r²SCAN gives Ni₅Zr (space group Cmmm, No. 65) a volume of the conventional unit cell (Z = 2) of 144.4 Å³.

r²SCAN gives AlIrNbLi (space group F4̄3m, No. 216) a volume of the conventional unit cell (16 atoms) of 231.4 Å³.